| Crystal | Symmetry | Method | Remark | Result |
|---|---|---|---|---|
| Ti4In | Immm, no. 71 | PET-MAD-S 1.6 (machine-learned potential) | - | cell volume V 180.0 Å³; number of formula units Z 2; volume per atom 18.00 Å³ |
| Mn2Ir3Ge | P63/mmc | DFT-r2SCAN | not the ground state | cell volume V (Z = 2) 185.9 Å³ |
| Y7NbV8O32 | I-4, no. 82 | DFT-r2SCAN | - | unit-cell volume 1109 Å³; number of formula units Z 2 |
| CdMn2ZnS4 | Pm, no. 6 | MACE-MPA-0 (machine-learned potential) | not the ground state | unit cell volume 181.0 Å³; number of formula units Z 1 |
| CuSiF6 | P-31c | SevenNet-l3i5 (machine-learned potential) | - | unit cell volume 176.1 Å³; number of atoms in the cell 16 |
| Zr3VO | Pm-3m, no. 221 | PET-OMat-S (machine-learned potential) | - | cell volume V 89.87 Å³; number of atoms in the cell 5 |
| Cs3Na2Br5 | I4/mmm, no. 139 | DFT-r2SCAN | - | cell volume V 827.0 Å³; number of atoms in the cell 20; volume per atom 41.35 Å³ |
| MgNiO2 | P3m1, no. 156 | rigid-ion Morse (force field) | - | unit cell volume (12 atoms) 112.3 Å³ |